Simulation summary

Task: estimate the DFT (r2SCAN) result for monoclinic Lu2AgAuO4 (P2/m).
Answer: total spin moment 0.00 μB per formula unit

Q: What does DFT (r2SCAN) give for orthorhombic Sc2Mn3 (Cmce)?
A: The total spin moment is 0.00 μB per formula unit.